Simulation summary

| Compound | Symmetry | Case | Theory | Remark | Result |
|---|---|---|---|---|---|
| NdCoGe2 | Cmcm, No. 63 | - | r2SCAN | - | mean atomic volume 18.5 Å³/atom |
| Li3Nb3Mo4B20 | Imm2, No. 44 | - | r2SCAN, at 300 K with vibrations | - | equilibrium volume at 300 K (r2SCAN + phonons) 8.74 Å³/atom |
| ZrSe3 | P21/m, No. 11 | point defect P_Se, Wyckoff 2e, x = 0.04, y = 0.25, z = 0.83 | r2SCAN+rVV10 with HSE06 band edges | - | zero-phonon line for electron capture in charge state 0 0.60 eV; reorganisation energy λ for electron capture by a centre of charge 0 0.24 eV; average phonon energy ⟨ħω⟩ for electron trapping at a defect of charge 0 25 meV; lower bound to the Huang-Rhys S factor for electron capture at a centre in charge state 0 9.7; classical ΔEb for nonradiative electron capture at charge 0 0.14 eV; Eem (radiative e⁻ capture, initial charge 0) 0.36 eV |
| amorphous Ga70Si30 oxide | - | - | r2SCAN+rVV10 | a learned potential made the glass | dens. 4.10 g/cm³ |